Calculated properties

Formula & Space group & Theory & Result \\
\hline
FrNa2Ag3Sb2 & R-3m & PET-MAD-S 1.6 (machine-learned potential) & volume of the unit cell (hexagonal axes, Z = 3) 763.7 Å³ \\
PdCu4 & I4/m & r2SCAN meta-GGA & conventional cell volume 122.0 Å³; number of atoms in the cell 10 \\
In4Al3P4Sb3 & R3m & r2SCAN meta-GGA & cell volume V (hexagonal axes) 1142 Å³; number of formula units Z 3 \\
Hf3TaPt4Si4 & Pm & r2SCAN meta-GGA & cell volume V (12 atoms) 188.9 Å³ \\
PdZr2Se2S4 & C2/m & r2SCAN+rVV10 & volume of the conventional unit cell (18 atoms) 391.0 Å³ \\
Ba2NiAu6Ge & R-3m & r2SCAN meta-GGA & volume of the unit cell (hexagonal axes, 30 atoms) 714.6 Å³; volume per atom 23.82 Å³ \\
Ra3Pr4O9 & R3 & r2SCAN meta-GGA & volume of the unit cell (hexagonal axes, Z = 3) 954.7 Å³ \\
Si2GeO6 & C2 & PET-OMAD-S (machine-learned potential) & cell volume 235.7 Å³; number of atoms in the cell 18 \\
rubidium hexafluoroantimonate (RbSbF6) & R-3 & r2SCAN+rVV10 & cell volume V (hexagonal axes) 367.9 Å³; number of formula units Z 3 \\
C14H24LiP & P-1 & r2SCAN+rVV10 & volume of the unit cell 675.2 Å³; number of formula units Z 2 \\
ordered Sn0.125Si0.875 & Amm2 & r2SCAN meta-GGA & unit cell volume (16 atoms) 348.5 Å³ \\
MoWO5 & Amm2 & PET-OMat-S (machine-learned potential) & unit cell volume 197.2 Å³; number of atoms in the cell 14; volume per atom 14.08 Å³ \\
Ti2IrCu5 & C222 & r2SCAN meta-GGA & unit cell volume (Z = 2) 207.8 Å³ \\
Rb2NaOBr & P4/mmm & r2SCAN+rVV10 & conventional cell volume (Z = 1) 138.1 Å³ \\
AgPdF4 & P21/c & r2SCAN meta-GGA & cell volume (12 atoms) 160.7 Å³ \\
La8Fe2As9 & C2/m & r2SCAN meta-GGA & cell volume V (Z = 2) 1040 Å³ \\
ordered In0.75Al0.25P & R3m & DFT (PBEsol) & unit-cell volume (hexagonal axes, 24 atoms) 578.2 Å³ \\
LiTl2InF6 & Fm-3m & DFT (PBE) & conventional cell volume (Z = 4) 630.7 Å³ \\
Ca2MoO5 & I4mm & MACE-MPA-0+D3(BJ) (machine-learned potential) & unit-cell volume 273.8 Å³; number of formula units Z 2; volume per atom 17.11 Å³ \\
Pb4SnSe2Te3 & Imm2 & DFT (PBEsol) & unit-cell volume 620.3 Å³; number of atoms in the cell 20; volume per atom 31.02 Å³ \\
GdNi2Ga & Pmma & r2SCAN meta-GGA & cell volume V 130.1 Å³; number of atoms in the cell 8 \\
NaAgSnSe2 & P-3m1 & HSEsol & conventional cell volume 254.7 Å³; number of formula units Z 2 \\
ZrSi3CGe3 & Pmm2 & r2SCAN meta-GGA & volume of the unit cell 156.9 Å³; number of formula units Z 1 \\
Pd & Fm-3m & AM05 & volume of the conventional unit cell 58.21 Å³; number of atoms in the cell 4; volume per atom 14.55 Å³ \\